Computed values

Task: estimate the PET-MAD, harmonic, at constant volume, on a structure that the potential relaxed and DFT didn't result for Sr2MgAlN3 in P21/c.
Answer: harmonic heat capacity at 298 K by a learned potential 137.2 J/(mol K)

Q: What does PET-MAD, harmonic, at constant volume, on a structure that the potential relaxed and DFT didn't give for Zr₂GeN₄ in Pmma?
A: The harmonic heat capacity at 298 K by a learned potential is 126.7 J/(mol K).